Calculated properties

AgInTe<sub>1.5</sub>Se<sub>0.5</sub> (space group #122), disordered solid solution by DFT-HSE06 => computed gap bowing 0.36 eV